First-principles data

Mn2Fe4Ga2C [P4/mmm] | DFT (r2SCAN) | heat of formation -0.09 eV atom⁻¹